DFT results

- RbMnSn2Cl8 (P-1, triclinic): r²SCAN+U+rVV10 m*h (16° off [11−1]) 0.96 m0, m*h (20° off [1−1−1]) 1.4 m0, valence-band hole effective mass at an angle of 8° to a 4.0 m0
- Al3(PO4)2F3·7H2O (P-1): r²SCAN+rVV10 hole effective mass along [10−1] 6.3 m0
- BiHfSbO6 (P-31c, trigonal): r²SCAN valence-band hole effective mass within the ab plane 0.70 m0, mh* along c 0.52 m0
- CaMgIn4S8 (R3m, rhombohedral): r²SCAN valence-band hole effective mass within the ab plane 1.9 m0, mh* along c 2.1 m0
- CaGeSiO5 (C2/c, monoclinic): r²SCAN valence-band hole effective mass at an angle of 16° to a 1.4 m0, hole effective mass mh* at 16° from the (001) normal 5.7 m0, hole effective mass along b 21 m0
- C20H16MnN6O10 (P-1, triclinic): r²SCAN+rVV10 hole effective mass along a 13 m0
- Cs3LaCl6 (C2/c, monoclinic): r²SCAN+rVV10 mh* along c 3.8 m0
- Bi2TeI (R-3m, rhombohedral): r²SCAN+rVV10 valence-band hole effective mass within the ab plane 0.48 m0, mh* along c 3.2 m0
- potassium hydrogen oxalate (P21/c, monoclinic): r²SCAN+rVV10 m*h (22° off [101]) 1.1 m0, hole effective mass along b 9.3 m0, m*h (6° off [10−1]) 34 m0
- beryllium polonide (P63mc, hexagonal): r²SCAN+rVV10 valence-band hole effective mass within the ab plane 0.45 m0, mh* along c 0.76 m0
- Cs2KAlP2 (Ibam): r²SCAN+rVV10 mh* along c 0.69 m0, hole effective mass along a 0.87 m0, hole effective mass along b 6.8 m0
- Na6Zn(SO4)4·2H2O (P-1, triclinic): r²SCAN m* of holes at 19° from the normal to (100) 7.2 m0, m* of holes at 10° from the c-axis 11 m0, m*h (27° off [1−10]) 18 m0
- AgRhMo2O8 (P-3m1, trigonal): r²SCAN valence-band hole effective mass within the ab plane 2.1 m0, mh* along c 7.6 m0
- KMgInCl4 (P21/m): r²SCAN+rVV10 hole effective mass along b 1.2 m0, hole effective mass mh* at 8° from the (001) normal 1.8 m0, valence-band hole effective mass at an angle of 8° to a 7.0 m0
- C10H8N2O4S (P-1, triclinic): r²SCAN+rVV10 valence-band hole effective mass at an angle of 11° to a 22 m0
- C6H6O4 (P21/m, monoclinic): r²SCAN+rVV10 m* of holes at 22° from the normal to (100) 1.4 m0, m* of holes at 22° from the c-axis 2.1 m0, hole effective mass along b 16 m0
- C5H3NO3S (Pna21, orthorhombic): r²SCAN+rVV10 mh* along c 3.2 m0, hole effective mass along b 13 m0, hole effective mass along a 18 m0
- MoO(PO4) (P-1, triclinic): r²SCAN+U m*h (4° off [10−1]) 2.5 m0, m*h (4° off [101]) 18 m0, effective mass of holes at 4° to the ac-plane normal 47 m0
- Ca11Mn2N10 (Cm, monoclinic): r²SCAN hole effective mass along a 3.2 m0, hole effective mass along b 4.0 m0
- lithium orthoborate (P21/c, monoclinic): r²SCAN m* of holes at 4° from the c-axis 3.0 m0, hole effective mass along b 3.8 m0, m* of holes at 4° from the normal to (100) 16 m0
- C16H24Br2O8 (P-1, triclinic): r²SCAN+rVV10 mh* (11° from b) 16 m0, valence-band hole effective mass at an angle of 3° to a 32 m0
- yavapaiite (potassium iron(III) sulfate): r²SCAN+U valence-band hole effective mass at an angle of 25° to a 4.3 m0, hole effective mass along b 4.8 m0, hole effective mass mh* at 25° from the (001) normal 14 m0
- USe2Br2 (C2/m, monoclinic): r²SCAN+rVV10 m* of holes at 3° from the normal to (100) 47 m0
- Tl2PaNpO6 (I4/mmm, tetragonal): r²SCAN valence-band hole effective mass within the ab plane 4.3 m0, mh* along c 18 m0